ordered Nb4Se0.5S0.5 in No. 129 / r2SCAN+rVV10 / cell volume V (20 atoms): 360.2 Å³
ordered Ba0.5Sr0.5PbO3 in No. 121 / DFT-HSE06 / cell volume V (20 atoms): 301.0 Å³
Li2PbTe3 in No. 44 / DFT-PBEsol / cell volume V: 388.0 Å³ / number of atoms in the cell: 12
InAl2PAs2 in Imm2 / MACE-MPA-0 (machine-learned potential) / cell volume V: 291.0 Å³ / number of formula units Z: 2
Ti3InN in No. 221 / vdW-DF-cx / cell volume V: 72.51 Å³ / number of formula units Z: 1
InAl4NAs4 in R3m / GFN1-xTB (tight binding) / cell volume V (hexagonal axes, 30 atoms): 605.2 Å³ / volume per atom: 20.17 Å³
ordered In0.8Ga0.2As0.4Sb0.6 in No. 160 / DFT (LDA) / cell volume V (hexagonal axes): 903.0 Å³ / number of atoms in the cell: 30 / volume per atom: 30.10 Å³
ThSi2-type YSi2 / MACE-MPA-0 (machine-learned potential) / cell volume V (Z = 4): 229.3 Å³ / volume per atom: 19.11 Å³
Pb(BF4)Cl in No. 31 / r2SCAN+rVV10 / cell volume V: 201.9 Å³ / number of atoms in the cell: 14
Tm2Cu3Be in No. 194 / DFT-r2SCAN / cell volume V (12 atoms): 187.0 Å³
TiSb4 in No. 72 / HSE06+D3(BJ) / cell volume V (20 atoms): 456.7 Å³
SiGe7 in Pmm2 / Tersoff (force field) / cell volume V: 178.2 Å³ / number of formula units Z: 1